According to LDA, SnS2 (Pna21) has a volume of 25.2 Å³/atom.